First-principles data

crystal & space group & functional & result \\
\hline
BiSiSe3 & R-3 & r2SCAN+rVV10 shifted to the HSE06 gap & theoretical absorption threshold measured from the band-gap energy 0.51 eV; direct optical absorption onset E_onset at 10 μm⁻¹ 2.44 eV; direct absorption coefficient at 589 nm 2.8 per μm; ideal PCE at 0.5 μm absorber thickness (direct transitions only) 22.3 % \\
MgAu₈In₂ & Immm, #71 & HSE & theoretical bandgap energy 0.00 eV \\